Compound  Space group  Method  Result
rhombohedral RuInF6  R-3  r²SCAN + SOC  magnetic anisotropy constant K -5.69 MJ/m³; MCA energy -3.8 meV per magnetic atom; spin magnetization 0.11 T
β-AuTi3 (211) surface  Pm-3n  r²SCAN+rVV10  surface energy σ 2.41 J/m²